1. Pr4Te3Se [Pm-3m]: r²SCAN+rVV10 (remark: 4f moments left out) net spin moment 0.00 Bohr magnetons per atom